We ran RPA, on RPBE's structures on the (0001) surface of IrNiSr₂ (#160) and found that its H adsorption energy (RPA) is -0.51 eV.